Simulation summary

crystal  symmetry  system  expt.  theory  remark  result
CaKBN2  #119  -  -  PBE0  -  theoretical band gap 3.2 eV
Cs3BSe3O12  #14  -  -  hybrid DFT (HSE06)  -  theoretical band gap 5.5 eV
BeK2H4  #62  -  -  DFT (r2SCAN)  -  energy above hull 0.0 meV/atom; cohesive energy 2.50 eV/atom; density 1.51 g/cm³
Zn4STe3  P3m1  -  -  LDA (VWN)  -  theoretical smallest direct gap 0.281 eV
HgBaP2O7  #2  -  -  DFT (r2SCAN)  -  mean Bader charge (Ba) 1.71 e; mean Bader charge (Hg) 1.23 e; mean Bader charge (P) 3.86 e; mean Bader charge (O) -1.52 e
CoRhIr2  I4/mmm  -  -  DFT (r2SCAN)  -  unscreened plasma energy of free electrons 6.45 eV; least unscreened plasma energy over polarisations 5.94 eV; plasmonic quality −ε1/ε2 at 633 nm 0.51; sunlight absorbed by an opaque piece 24 %; daylight through a 10 nm film 8 %; width of hyperbolic range 0.00 eV
SnIrBaGe2  #107  -  -  DFT (r2SCAN)  -  volume 23 Å³/atom
Al2GaTi  #139  -  -  DFT (r2SCAN)  -  density 4.56 g/cm³; energy above competing phases -2 meV/atom; cohesive energy 4.12 eV/atom; states at Fermi level 0.36 per eV per atom
half-Heusler MgNiBi  F-43m  -  -  DFT (r2SCAN)  -  highest mode slope 5.6 cm-1/GPa; highest mode Gruneisen parameter 1.90; least Gruneisen parameter of modes from 50 cm-1 1.9; bulk modulus 77 GPa
ordered Hg0.25Cd0.75Te  #121  -  -  HSE06 + SOC  -  undoped Seebeck coefficient (a, 600 K) -511 μV/K; undoped Seebeck coefficient (a, 900 K) -332 μV/K; undoped Seebeck coefficient (c, 600 K) -509 μV/K; undoped Seebeck coefficient (c, 900 K) -330 μV/K
a-Zr–Ta–Lu–O (16.7 at.% Zr, 12.6 at.% Ta, 2.2 at.% Lu and 68.4 at.% O)  -  -  -  r2SCAN+rVV10  a learned potential made the glass  electronic dielectric constant 4.48; static dielectric constant 21.8
Al10Ga5Sb8As7  #5  -  -  r2SCAN+rVV10  -  shear modulus 38 GPa; Young's modulus 96 GPa
ZnHf2Si  #11  -  -  DFT (r2SCAN)  -  bulk modulus 143 GPa
CsRb2UBr6  P21/c  -  -  r2SCAN+U  -  sizes of spin moments (with spin-orbit coupling, U) 2.68 μB; net spin moment (with spin-orbit coupling) 2.90 μB per formula unit
IrSrO3  #63  (010) facet  -  DFT (r2SCAN)  -  surface energy 1.5 J/m2
SnCs2IBr5  #107  -  -  r2SCAN+rVV10 shifted to the HSE06 gap  -  theoretical onset above band gap 0.39 eV; onset of direct absorption at 10 per μm 3.63 eV; direct absorption at 589 nm 0.51 per μm; efficiency of an ideal solar cell 0.5 μm thick by direct absorption 17.4 %
CuPt6Mn  #225  -  -  DFT (r2SCAN)  -  density 18.20 g/cm³; cohesive energy 5.46 eV/atom
Ni2YGe2  #139  -  -  DFT (r2SCAN)  -  interband ε2 (0.5 eV) 54; interband ε2 (0.75 eV) 31; interband ε2 (1 eV) 20; interband ε2 (1.25 eV) 12; interband ε2 (1.5 eV) 11; interband ε2 (2 eV) 9.1
AlTi2Si3  #38  -  -  r2SCAN+DMFT at 600 K with a fixed double counting, paramagnetic  -  paramagnet's gap by DMFT 0.0 eV; mass enhancement by DMFT 1.12; electronic heat capacity coefficient γ by DMFT, per formula unit 5.1 mJ/(mol K²); largest instantaneous local moment along one axis by DMFT 1.63 μB; paramagnet's largest lasting local moment along one axis by DMFT 0.08 μB
Rb2CdCr2O8·2H2O  #2  -  -  hybrid DFT (HSE06)  -  theoretical least direct gap 4.21 eV; theoretical band gap with spin-orbit coupling 4.13 eV
Ag4Sr2GeSb3  #115  -  -  r2SCAN+rVV10  -  unscreened plasma energy of free electrons 2.83 eV; least unscreened plasma energy over polarisations 1.74 eV; lowest plasmon 12.26 eV; sunlight absorbed by an opaque piece 49 %; daylight through a 10 nm film 37 %; width of hyperbolic range 0.00 eV
Co3NiMgO8  #166  -  -  r2SCAN+U  -  site moments (Ni) -1.69 μB; site moments (Co) 1.08 μB
NiMgY4  #216  -  -  DFT (r2SCAN)  -  volume 27 Å³/atom
In3AlP4  P-43m  at 600 K  -  DFT (r2SCAN)  -  median free path (heat carriers) 170 nm; median speed (heat carriers) 2.5 km/s; median lifetime (heat carriers) 71 ps
Cu2Au4Al3  Imm2  -  -  DFT (r2SCAN)  -  volume 15 Å³/atom
Ba4Si2Te5Se3  P1  (100) surface, ending in half a plane of Se over Ba2SiTe2, from the bulk band edges  -  hybrid DFT (HSE06)  -  surface electron affinity 3.4 eV
rutile vanadium dioxide  -  +1.5% biaxial strain in the (110) plane  -  DFT (r2SCAN)  -  strain normal to the (110) plane -0.498 %
Ba4Ga4SnSe12  P-421c  on the r2SCAN+rVV10 structure  band gap = 2.16 eV (tetragonal)  LC-ωPBE  -  theoretical band gap 7.1 eV
MnTeS2  P2/m  -  -  r2SCAN+rVV10  -  energy of formation -0.5 eV/atom
pentalithium aluminate (Li5AlO4)  #61  substitutional magnesium impurity at the lithium site (Mg_Li), site 8c at 0.17 0.62 0.61, in the growth that favours it most  -  r2SCAN with HSE06 band edges  -  formation energy with Fermi level in mid gap -0.27 eV
Zr3Hf2Se4Te6  #8  two-dimensional crystal, 1 layer  -  PET-OMat-S (machine-learned potential)  doubtful: it includes the strain energy of another functional's geometry  energy of formation -1.1 eV/atom
CuIrZrMg  #216  -  -  DFT (r2SCAN)  -  elastic constant (C11) 179 GPa; elastic constant (C12) 130 GPa; elastic constant (C44) 72.4 GPa